| compound | space group | method | result |
|---|---|---|---|
| Sr2Pb2DyCu3O8 | P4/mmm, no. 123 | r²SCAN | shortest Cu–O bond length 1.84 Å; shortest Pb–O bond length 2.15 Å; shortest Dy–O bond length 2.39 Å; shortest Sr–O bond length 2.57 Å |
| KTi3F9 | C2, no. 5 | r²SCAN+U | shortest Ti–F bond length 1.98 Å; shortest K–F bond length 2.79 Å |
| Be2(AsO4)(OH)·2H2O | P21/c | r²SCAN+rVV10 | shortest H–O bond length 0.96 Å; shortest Be–O bond length 1.60 Å; shortest As–O bond length 1.68 Å |
| Rb2Pd3PtO6 | R-3m | r²SCAN | shortest Pd–O bond length 2.04 Å; shortest Pt–O bond length 2.05 Å; shortest Rb–O bond length 2.79 Å |